Computed values

Compound & Space group & Method & Remark & Magnetic moment per formula unit [μB] \\
\hline
Sc$_{5}$CoGa$_{2}$ & Pbam, orthorhombic & r²SCAN & - & 0.00 \\
Hf$_{2}$VS$_{4}$ & C2/m, monoclinic & r²SCAN & - & 0.00 \\
Sn$_{23}$O$_{44}$ & P2/m, monoclinic & r²SCAN & - & 0.00 \\
Ni$_{4}$CdP$_{3}$ & Imm2, orthorhombic & r²SCAN & - & 0.00 \\
MnRh2 & C2/m & BLYP & not the ground state & 3.04 \\
Ba4SrSn11O16 & Pm & r2SCANh & - & 0.00 \\
Ca$_{2}$NiSi$_{3}$ & Pmmn, orthorhombic & r²SCAN & - & 0.00 \\
BaSrCo$_{2}$O$_{6}$ & P4/mmm, tetragonal & r²SCAN & - & 6.17 \\
MgNi$_{2}$Cl$_{6}$ & C2/m, monoclinic & r2SCAN+U & the magnetic order is undecided & 0.00 \\
CsCuZrBr6 & P1 & r2SCAN+rVV10 & - & 0.00 \\
Nd2As3Se & P21/m & r2SCAN+rVV10 & 4f moments left out & 0.00 \\
LiInTe$_{2}$ (lithium indium telluride) & P-4m2, tetragonal & r2SCAN+rVV10 & - & 0.00 \\
EuCo2Si2 & I4/mmm & PBE & - & 6.82 \\
Mn4VFeAl2 & P4/mmm & WC & doubtful; another spin order may be lower & 5.03 \\
CoMn & P3m1, trigonal & PBEsol & another spin order may be lower & 1.12 \\
BaSrRuCdO$_{6}$ & Cm, monoclinic & PBEsol & another spin order may be lower & 2.0 \\